{"formula": "MgP₂Si", "sg": "Pna2₁", "case": "(0 1 0) face, P termination above MgSi", "xc": "r²SCAN", "unoccupied surface-state position below the conduction band edge [eV]": 0.31, "mean in-plane tensile surface stress [N/m]": 0.4}
{"formula": "Ba₃Ca₂N₆Si₂", "sg": "C2/c", "case": "(1 1 -1) face, a half-occupied layer of Ca termination above N", "xc": "r²SCAN", "unoccupied surface-state position below the conduction band edge [eV]": 1.01, "mean in-plane tensile surface stress [N/m]": 1.3}
{"formula": "CuMgO₂", "sg": "Cmme", "case": "(2 2 1) face, a half-occupied layer of O termination above a half-occupied layer of Cu, a half-occupied layer of O and Mg₂O₂", "xc": "r²SCAN", "unoccupied surface-state position below the conduction band edge [eV]": 0.43, "mean in-plane tensile surface stress [N/m]": 1.4}
{"formula": "Cu₂FO₄P", "sg": "C2/c", "case": "(1 0 -1) face, O termination above O and Cu", "xc": "r²SCAN", "unoccupied surface-state position below the conduction band edge [eV]": 0.27, "mean in-plane tensile surface stress [N/m]": 2.3}
{"formula": "O₄TiV₂", "sg": "Fd-3m", "case": "(1 1 1) face, a half-occupied layer of V termination above 4 O", "xc": "r2SCAN+U", "unoccupied surface-state position below the conduction band edge [eV]": 0.56, "mean in-plane tensile surface stress [N/m]": 0.5}